r2SCAN meta-GGA gives a film of a-Zn$_{0.7}$Zr$_{0.3}$O$_{1.3}$ on Si (remark: a learned potential made the glass; this method failed its lab check) an insulator density of 5.411 g/cm³ and an insulator's optical permittivity of 4.163. r2SCAN meta-GGA predicts that a film of a-Si$_{0.8}$Nb$_{0.2}$O$_{2.1}$ on SiGe$_{3}$ (remark: a learned potential made the glass; this method failed its lab check) has an insulator density of 2.675 g/cm³ and an insulator's optical permittivity of 2.501. r2SCAN meta-GGA gives a film of a-Zr$_{0.7}$Ti$_{0.3}$O$_{1.22}$N$_{0.52}$ on 1L-WSe$_{2}$ (remark: a learned potential made the glass; this method failed its lab check) an insulator density of 4.945 g/cm³ and an insulator's optical permittivity of 5.750. r2SCAN meta-GGA predicts that a film of a-Hf$_{2}$Y$_{2}$O$_{7}$ on Ga$_{2}$AsSb (remark: a learned potential made the glass; this method failed its lab check) has an insulator density of 7.044 g/cm³ and an insulator's optical permittivity of 3.930.